Computed values

Compound  Space group  Method  Result
Ge2O3  Pnma  r²SCAN+rVV10  cell volume (20 atoms) 245.9 Å³
Zr2SSeTe2  P3m1  rev-vdW-DF2  unit cell volume 164.5 Å³; number of formula units Z 1; volume per atom 27.42 Å³
MgV2O4  I4_1/a  r²SCAN+U  conventional cell volume 299.3 Å³; number of atoms in the cell 28
Cd3AlGaSnO8  Cm  PET-OMAD-S+D3(BJ) (machine-learned potential)  volume of the unit cell (Z = 2) 344.3 Å³
Tl2HfI6  P2_1/c  r²SCAN+rVV10  unit-cell volume (Z = 2) 707.0 Å³
YLuTaAsO8  I-4m2  LDA+U  unit cell volume (24 atoms) 317.2 Å³
ZnSnBi2  I-42d  PBEsol  volume of the conventional unit cell (16 atoms) 546.0 Å³
V3C2Si  P6_3/mmc  PBEsol  volume of the conventional unit cell (Z = 2) 123.2 Å³
Sc4SbTe3  Cmmm  PBEsol  unit-cell volume (16 atoms) 391.7 Å³
ScZrCu2Ga2  P-6m2  HSE06  cell volume (Z = 1) 100.5 Å³; volume per atom 16.76 Å³
WReOs7Pd  Amm2  PBE  volume of the unit cell (20 atoms) 290.8 Å³
SiC (silicon carbide)  P-6m2  PET-OMat-S (machine-learned potential)  unit cell volume 18.29 Å³; number of formula units Z 1